- rhombohedral Y2Co14Ga3 (space group #160): r2SCAN density of electronic states at ε_F 0.69 per eV per atom